Calculated properties

rhombohedral Li₂Ti₃(N₃)N₄ in R-3m, no. 166 by r2SCAN+D4 => density ρ 3.71 g/cm3, DOS at the Fermi level 0.19 per eV per atom
RbSrTiNbO6 in Cm by r2SCAN => density ρ 5.28 g/cm3, energy above the convex hull of competing phases 27 meV atom⁻¹, energy of cohesion 6.13 eV per atom
Ba6Cr2O9 in R32 by r2SCAN => density ρ 5.32 g/cm3, energy of cohesion 5.22 eV per atom
orthorhombic Ta₂NbNi₃B₃ in Amm2, no. 38 by PBE => density ρ 11.01 g/cm3, energy above the convex hull of competing phases 59 meV atom⁻¹, energy of cohesion 6.81 eV per atom, DOS at the Fermi level 0.33 per eV per atom
orthorhombic Nd₃Cu₄Si₄ in Immm, no. 71 by r2SCAN => density ρ 6.68 g/cm3, energy above the convex hull of competing phases 63 meV atom⁻¹, DOS at the Fermi level 0.22 per eV per atom
PmLuO3 in Cm by PBEsol => density ρ 8.78 g/cm3
monoclinic Na₃Mn₄Pd₈O₂₄ in C2/m, no. 12 by r2SCAN+U => density ρ 4.78 g/cm3, energy above the convex hull of competing phases 53 meV atom⁻¹
hexagonal Ti₉N in P6₃/mmc, no. 194 by r2SCAN => density ρ 4.66 g/cm3, energy above the convex hull of competing phases 37 meV atom⁻¹, energy of cohesion 5.09 eV per atom, DOS at the Fermi level 0.86 per eV per atom
tetragonal MnFeN₂ in I-42d, no. 122 by r2SCAN => density ρ 5.35 g/cm3, energy above the convex hull of competing phases 38 meV atom⁻¹, energy of cohesion 4.69 eV per atom, DOS at the Fermi level 0.34 per eV per atom
CoBO3 in C2/c by r2SCAN => density ρ 5.27 g/cm3, energy above the convex hull of competing phases 52 meV atom⁻¹, energy of cohesion 5.77 eV per atom
orthorhombic Cs₂NaGaSb₂ in Ibam, no. 72 by r2SCAN+rVV10 => density ρ 4.56 g/cm3, energy above the convex hull of competing phases -36 meV atom⁻¹, energy of cohesion 2.49 eV per atom
antifluorite rubidium(I) oxide by r2SCAN+rVV10 => density ρ 4.14 g/cm3, energy above the convex hull of competing phases -153 meV atom⁻¹, energy of cohesion 2.63 eV per atom [lab value: density 4 g/cm³, cohesive energy 2.569 eV per atom (cubic, 0 K)]
YCuAl3 in I4mm by r2SCAN => density ρ 4.29 g/cm3, energy above the convex hull of competing phases -9 meV atom⁻¹, energy of cohesion 4.25 eV per atom, DOS at the Fermi level 0.25 per eV per atom
trigonal Ge₂As₂Se₃S₂ in P-3m1, no. 164 by optB86b-vdW => density ρ 5.07 g/cm3
hexagonal CaPd₃Tl₂ in P6mm, no. 183 by r2SCAN => density ρ 9.92 g/cm3, energy above the convex hull of competing phases -15 meV atom⁻¹, energy of cohesion 3.56 eV per atom, DOS at the Fermi level 0.24 per eV per atom
monoclinic AgCuO₂ in C2/m, no. 12 by r2SCAN => density ρ 7.03 g/cm3, energy above the convex hull of competing phases 28 meV atom⁻¹, energy of cohesion 3.59 eV per atom, DOS at the Fermi level 0.15 per eV per atom
Ni2CoSe4 in Fd-3m by r2SCAN => density ρ 6.44 g/cm3, energy above the convex hull of competing phases 24 meV atom⁻¹, energy of cohesion 3.80 eV per atom, DOS at the Fermi level 0.39 per eV per atom
monoclinic Co₂Sc₃F₁₅ in P2/m, no. 10 by r2SCAN+U => density ρ 2.80 g/cm3, energy above the convex hull of competing phases 24 meV atom⁻¹
trigonal K₂NiCl₆ in P-3m1, no. 164 by r2SCAN+rVV10 => density ρ 2.67 g/cm3, energy of cohesion 3.05 eV per atom
cubic P₂O₃S₂ in I2₁3, no. 199 by r2SCAN+rVV10 => density ρ 2.29 g/cm3, energy of cohesion 4.44 eV per atom
monoclinic BaBrO₂(ClO₂) in Cm, no. 8 by r2SCAN => density ρ 3.94 g/cm3, energy of cohesion 3.09 eV per atom
Mg2NBr in R-3m by r2SCAN+rVV10 => density ρ 3.92 g/cm3, energy above the convex hull of competing phases 61 meV atom⁻¹, energy of cohesion 3.66 eV per atom
monoclinic HoAu₃ in C2/m, no. 12 by PBE => density ρ 15.69 g/cm3, energy above the convex hull of competing phases 14 meV atom⁻¹, DOS at the Fermi level 0.35 per eV per atom
RuAs3 in Im-3 by PBE => density ρ 6.87 g/cm3, energy above the convex hull of competing phases 100 meV atom⁻¹, energy of cohesion 4.10 eV per atom, DOS at the Fermi level 0.93 per eV per atom
hexagonal LaGaAl in P-6m2, no. 187 by PBEsol => density ρ 5.49 g/cm3, DOS at the Fermi level 0.56 per eV per atom
C15b HfNi₅ by r2SCAN => density ρ 10.82 g/cm3, energy above the convex hull of competing phases 17 meV atom⁻¹, energy of cohesion 5.25 eV per atom, DOS at the Fermi level 0.71 per eV per atom
BaSrBi6 in Fm-3m by r2SCAN+rVV10 => density ρ 9.46 g/cm3, energy above the convex hull of competing phases 47 meV atom⁻¹, energy of cohesion 2.96 eV per atom, DOS at the Fermi level 0.50 per eV per atom
orthorhombic LiMnCrS₄ in Imma, no. 74 by PBE => density ρ 3.21 g/cm3, energy above the convex hull of competing phases 19 meV atom⁻¹, energy of cohesion 3.94 eV per atom, DOS at the Fermi level 0.04 per eV per atom
rhombohedral nitrogen pentachloride (NCl₅) in R3m, no. 160 by r2SCAN+D4 => density ρ 2.06 g/cm3
monoclinic RbRuBrF₅ in P2₁/m, no. 11 by r2SCAN+rVV10 => density ρ 4.08 g/cm3, energy of cohesion 3.79 eV per atom
tetragonal CaIr₂Be₂ in P4/nmm, no. 129 by r2SCAN => density ρ 10.03 g/cm3, energy of cohesion 5.21 eV per atom, DOS at the Fermi level 0.57 per eV per atom
triclinic LiHCO₃·H₂O in P1, no. 1 by r2SCAN+rVV10 => density ρ 1.94 g/cm3, energy above the convex hull of competing phases 10 meV atom⁻¹, energy of cohesion 4.53 eV per atom